Simulation summary

Task: estimate the r2SCAN result for SrMgIrZn2 in P4/mmm.
Answer: average Sr Bader charge 1.40 e, average Mg Bader charge 1.31 e, average Ir Bader charge -2.52 e and average Zn Bader charge -0.10 e

Q: What does r2SCAN give for Sc2PdPt in Fm-3m?
A: The average Sc Bader charge is 1.64 e, the average Pd Bader charge is -1.30 e and the average Pt Bader charge is -1.99 e.

Task: estimate the r2SCAN result for LiBaYO3 in Cmcm, orthorhombic.
Answer: average Li Bader charge 0.86 e, average Ba Bader charge 1.54 e, average Y Bader charge 2.15 e and average O Bader charge -1.52 e

Q: What does r2SCAN give for Fe2Co in Cmcm, orthorhombic?
A: The average Fe Bader charge is 0.13 e and the average Co Bader charge is -0.26 e.

Q: What does r2SCAN give for La3Ru3Zn in P21/m, monoclinic?
A: The average La Bader charge is 1.19 e, the average Ru Bader charge is -1.13 e and the average Zn Bader charge is -0.19 e.

Q: What does r2SCAN+rVV10 give for CuGaICl3 in P1, triclinic?
A: The average Cu Bader charge is 0.59 e, the average Ga Bader charge is 1.47 e, the average I Bader charge is -0.30 e and the average Cl Bader charge is -0.59 e.

Q: What does r2SCAN+rVV10 give for SnBi2As3 in I4/mmm?
A: The average Sn Bader charge is 0.72 e, the average Bi Bader charge is 0.68 e and the average As Bader charge is -0.69 e.

Q: What does r2SCAN give for Ti2Ta3W2 in C2/m, monoclinic?
A: The average Ti Bader charge is 1.07 e, the average Ta Bader charge is -0.09 e and the average W Bader charge is -0.93 e.

Q: What does r2SCAN give for V4MnRu3 in P4/mmm, tetragonal?
A: The average V Bader charge is 0.99 e, the average Mn Bader charge is -0.50 e and the average Ru Bader charge is -1.15 e.

Task: estimate the r2SCAN result for MgIr3In2 in P4/mmm, tetragonal.
Answer: average Mg Bader charge 1.63 e, average Ir Bader charge -1.14 e and average In Bader charge 0.89 e

Q: What does r2SCAN give for Hf2GaN in P63/mmc?
A: The average Hf Bader charge is 1.56 e, the average Ga Bader charge is -1.12 e and the average N Bader charge is -2.00 e.

Task: estimate the r2SCAN result for DyNi4As2 in P42/mnm.
Answer: average Dy Bader charge 1.62 e, average Ni Bader charge -0.05 e and average As Bader charge -0.71 e

Q: What does r2SCAN give for Ca5V3O12(O2) in P63/m, hexagonal?
A: The average Ca Bader charge is 1.65 e, the average V Bader charge is 2.23 e and the average O Bader charge is -1.07 e.

Q: What does r2SCAN+rVV10 give for NaTlAgCl3 in P21/m, monoclinic?
A: The average Na Bader charge is 0.88 e, the average Tl Bader charge is 0.74 e, the average Ag Bader charge is 0.51 e and the average Cl Bader charge is -0.71 e.

Task: estimate the r2SCAN+rVV10 result for SrCaAgSb in F-43m.
Answer: average Sr Bader charge 1.34 e, average Ca Bader charge 1.38 e, average Ag Bader charge -0.99 e and average Sb Bader charge -1.74 e

Q: What does r2SCAN give for Sc4Ga5Si2 in P2/m, monoclinic?
A: The average Sc Bader charge is 1.49 e, the average Ga Bader charge is -0.73 e and the average Si Bader charge is -1.15 e.

Task: estimate the r2SCAN+U+rVV10 result for Cs2AgFeCl6 in Fm-3m.
Answer: average Cs Bader charge 0.87 e, average Ag Bader charge 0.69 e, average Fe Bader charge 1.65 e and average Cl Bader charge -0.68 e

Q: What does r2SCAN+rVV10 give for In2GeSe4 in C2/m, monoclinic?
A: The average In Bader charge is 1.21 e, the average Ge Bader charge is 0.78 e and the average Se Bader charge is -0.80 e.

Q: What does r2SCAN+U give for Ca15NiIr4O24 in C2, monoclinic?
A: The average Ca Bader charge is 1.56 e, the average Ni Bader charge is 1.23 e, the average Ir Bader charge is 1.59 e and the average O Bader charge is -1.29 e.

Q: What does r2SCAN give for NaSrCd2F8 in Pmmm, orthorhombic?
A: The average Na Bader charge is 0.91 e, the average Sr Bader charge is 1.71 e, the average Cd Bader charge is 1.57 e and the average F Bader charge is -0.72 e.

Task: estimate the r2SCAN result for Mn3Pd12Au in P4/mmm, tetragonal.
Answer: average Mn Bader charge 0.98 e, average Pd Bader charge -0.23 e and average Au Bader charge -0.17 e

Q: What does r2SCAN give for SrO in Pm-3m?
A: The average Sr Bader charge is 1.53 e and the average O Bader charge is -1.53 e.

Task: estimate the r2SCAN result for YCo3Al2 in P6/mmm, hexagonal.
Answer: average Y Bader charge 1.65 e, average Co Bader charge -1.56 e and average Al Bader charge 1.51 e

Q: What does r2SCAN give for Hf5TiFe4 in P4/mmm?
A: The average Hf Bader charge is 1.02 e, the average Ti Bader charge is 0.21 e and the average Fe Bader charge is -1.33 e.